* SmOF (space group No. 166), N atom occupying an O lattice site (N_O), in the growth that favours it most: r2SCAN with HSE06 band edges (remark: further charges may be stable) ΔH_f (E_F = E_VBM + E_g/2) 1.29 eV
* Bi2MgO4 (space group No. 12), native O interstitial (O_i), in the growth that favours it most: r2SCAN with HSE06 band edges ΔH_f (E_F = E_VBM + E_g/2) 1.76 eV
* AlF3 (space group Pm-3m), F vacancy, in the growth that favours it most: r2SCAN with HSE06 band edges (remark: The perfect crystal gains by a distortion that a defect or a carrier set off in another calculation, so it is probably unstable at 0 K, and these numbers are for the undistorted form) ΔH_f (E_F = E_VBM + E_g/2) 0.20 eV
* BaTa2V2O11 (space group R-3m), Ba vacancy, in the growth that favours it most: r2SCAN with HSE06 band edges (remark: By its imaginary polar vibration the perfect crystal would distort at 0 K, and these numbers are for the undistorted form) ΔH_f (E_F = E_VBM + E_g/2) 1.59 eV
* Al2Ge2O7 (space group No. 15), O vacancy (V_O), site 4e at 0 0.67 0.25, in the growth that favours it most: r2SCAN with HSE06 band edges ΔH_f (E_F = E_VBM + E_g/2) 0.62 eV
* GaAlSb2 (space group R3m), Ga on Al's site, in the growth that favours it most: r2SCAN+rVV10 with HSE06 band edges ΔH_f (E_F = E_VBM + E_g/2) -0.03 eV
* Al2GeO4F2 (space group Pnma), Al vacancy, in the growth that favours it most: r2SCAN with HSE06 band edges ΔH_f (E_F = E_VBM + E_g/2) 5.29 eV
* MgGeN2 (space group Cm), C on N's site, site 2a at 0.2 0 0.09, in equilibrium with the phases into which the crystal would decompose: r2SCAN with HSE06 band edges ΔH_f (E_F = E_VBM + E_g/2) 3.00 eV
* alpha-NaFeO2-type SrHfN2, native Sr interstitial (Sr_i), in the growth that favours it most: r2SCAN with HSE06 band edges (remark: further charges may be stable) ΔH_f (E_F = E_VBM + E_g/2) 6.76 eV
* TlTaS3 (space group No. 62), vanadium atom occupying a Ta lattice site, in the growth that favours it most: r2SCAN with HSE06 band edges (remark: further charges may be stable) ΔH_f (E_F = E_VBM + E_g/2) 0.57 eV
* Mg3WN4 (space group No. 31), Li atom occupying a Mg lattice site (Li_Mg), site 2a at 0 0.16 0, in the growth that favours it most: r2SCAN with HSE06 band edges (remark: further charges may be stable) ΔH_f (E_F = E_VBM + E_g/2) 0.97 eV
* Al4SiO8 (space group No. 12), F atom occupying an O lattice site (F_O), site 4i at 0.16 0 0.21, in the growth that favours it most: r2SCAN with HSE06 band edges ΔH_f (E_F = E_VBM + E_g/2) 0.39 eV
* BaSr3Ti4O12 (space group No. 107), O vacancy (V_O), site 8c at 0.25 0.25 0.51, in the growth that favours it most: r2SCAN with HSE06 band edges (remark: further charges may be stable; By its imaginary polar vibration the perfect crystal would distort at 0 K, and these numbers are for the undistorted form) ΔH_f (E_F = E_VBM + E_g/2) -2.87 eV
* cubic GaN, interstitial H (H_i), in the growth that favours it most: r2SCAN with HSE06 band edges ΔH_f (E_F = E_VBM + E_g/2) 1.79 eV
* Cs2RbGe2Br7 (space group No. 12), Rb vacancy (V_Rb), in equilibrium with the phases into which the crystal would decompose: r2SCAN+rVV10 with HSE06 band edges ΔH_f (E_F = E_VBM + E_g/2) 0.09 eV
* HgCd3Se4 (space group Pmn21), interstitial Se, in the growth that favours it most: r2SCAN+rVV10 with HSE06 band edges ΔH_f (E_F = E_VBM + E_g/2) 1.31 eV
* Ge3O4 (space group P42/mbc), interstitial H, in the growth that favours it most: r2SCAN with HSE06 band edges ΔH_f (E_F = E_VBM + E_g/2) 1.48 eV
* SrIn2Se4 (space group No. 70), In on the Sr site (In_Sr), site 16f at 0.12 0.37 0.12, in the growth that favours it most: r2SCAN+rVV10 with HSE06 band edges (remark: further charges may be stable) ΔH_f (E_F = E_VBM + E_g/2) 1.09 eV
* Ca3AlN3 (space group P21/c), Ca vacancy, site 4e at 0.35 0.72 0.8, in the growth that favours it most: r2SCAN with HSE06 band edges ΔH_f (E_F = E_VBM + E_g/2) 1.25 eV
* ScAlO3 perovskite, Mg atom occupying an Al lattice site (Mg_Al), in the growth that favours it most: r2SCAN with HSE06 band edges (remark: further charges may be stable) ΔH_f (E_F = E_VBM + E_g/2) 0.03 eV
* scheelite-type ZrGeO4, Ge on the Zr site (Ge_Zr), in the growth that favours it most: r2SCAN with HSE06 band edges (remark: further charges may be stable) ΔH_f (E_F = E_VBM + E_g/2) 2.49 eV
* pseudowollastonite-type BaGeO3, As atom occupying a Ge lattice site (As_Ge), site 8f at 0.12 0.46 0.25, in the growth that favours it most: r2SCAN with HSE06 band edges ΔH_f (E_F = E_VBM + E_g/2) 0.30 eV
* rhombohedral WS2, native W interstitial (W_i), in the growth that favours it most: r2SCAN+rVV10 with HSE06 band edges (remark: further charges may be stable) ΔH_f (E_F = E_VBM + E_g/2) 4.74 eV
* ZnBr2 (space group I41/acd), interstitial Br, in the growth that favours it most: r2SCAN+rVV10 with HSE06 band edges ΔH_f (E_F = E_VBM + E_g/2) 2.81 eV